triclinic Hf2Zr2C3 [P-1], B_C defect (next to 3 Hf and 3 Zr), 1 in 12 by HSE -> DOS within ~0.4 eV of EF 0.260 states/eV per atom
tetragonal PtCd2In [P4/mmm] by r²SCAN -> basal-plane ρλ 10.18 10⁻¹⁶ Ω m², (ρλ)_c 10.50 10⁻¹⁶ Ω m²
BiI3 [P-31m] by HSE06 with spin–orbit coupling -> intrinsic carrier concentration at 900 K 7.6e+15 per cm³
tetragonal Na2Ag2TiS4 [I-42m] by r2SCAN+rVV10 -> sodium electric field gradient (Vzz) 0.58 ×10²¹ V/m², η of the EFG at Na 0.63, size of the Na NMR quadrupolar coupling CQ 1.45 MHz, highest Na NQR frequency 0.774 MHz, silver electric field gradient (Vzz) -4.84 ×10²¹ V/m², η of the EFG at Ag 0.14
monoclinic Y3In5S12 [P21/m], (10-1) face, outermost layer a half-occupied layer of Y, subsurface InS, from the bulk band edges by r²SCAN -> surface electron affinity (EA) 4.1 eV
amorphous Hf50Zr27Al13Nb10 oxide by r2SCAN+rVV10 (remark: a learned potential made the glass) -> Cahill-Watson-Pohl minimum thermal conductivity at T = 300 K 0.97 W/m·K, Cahill-Pohl minimum thermal conductivity at high temperature 1.1 W/m·K, vL 5.17 km s⁻¹, shear wave velocity 2.68 km s⁻¹
MgAu3Zn2 [P4/mmm] by r²SCAN -> number of 5d electrons per gold atom in filled states 9.8, barycentre of the filled part of the Au 5d band referenced to the Fermi energy -5.11 eV, number of 3d electrons per zinc atom in filled states 10, barycentre of the filled part of the Zn 3d band referenced to the Fermi energy -7.91 eV
1L-arsenene contacted by Cu (111) by r2SCAN+rVV10 with HSE06 band edges (remark: this method failed a lab check: a barrier's change between two contacts, against spectra) -> electron Schottky barrier 0.694 eV, hole Schottky barrier 1.411 eV
hexagonal YRh3Al2 [P6/mmm] by BEEF-vdW -> lowest zone-center optical phonon frequency (negative if imaginary) 21.17 1/cm
tetragonal CaCu2Ga2 [P4/nmm] by r²SCAN -> mass per unit volume 5.85 g/cm3, energy relative to the most stable decomposition products 22 meV per atom, E_coh per atom 3.45 eV per atom, DOS at the Fermi level 0.43 per eV per atom
trigonal K3V(PO4)2 [P-3m1] by r2SCAN+U -> formation enthalpy -2.6 eV per atom
hexagonal Zr2NbB6 [P6/mmm] by r²SCAN -> number of 4d electrons per zirconium atom in filled states 3.0, barycentre of the filled part of the Zr 4d band referenced to the Fermi energy -4.22 eV, number of 4d electrons per niobium atom in filled states 4.0, barycentre of the filled part of the Nb 4d band referenced to the Fermi energy -4.11 eV, number of 2p electrons per boron atom in filled states 2.5, barycentre of the filled part of the B 2p band referenced to the Fermi energy -5.43 eV
Sc7Ta2N7 [I4/mmm] by r²SCAN -> bulk modulus 202 GPa
trigonal Ca2In2S5 [P-3m1], -0.8% biaxial strain in the (0001) plane by HSE06+D3 (remark: without LO-TO splitting) -> highest Γ-point phonon frequency 428 1/cm
cubic Rb2HgF6 [Fm-3m], +0.8% uniaxial strain along [001] by r²SCAN (remark: doubtful: the average over energy may be far from the value at the Fermi level itself, and can even change the other way) -> DOS within ~0.2 eV of EF 0.957 states/eV per atom
rhombohedral LiRuF6 [R-3] by r²SCAN -> phonon free energy Fph(50 K) 59 meV per atom, phonon free energy Fph(100 K) 56 meV per atom, phonon free energy Fph(200 K) 45 meV per atom, phonon free energy Fph(298 K) 25 meV per atom, phonon free energy Fph(600 K) -74 meV per atom, phonon free energy Fph(1000 K) -260 meV per atom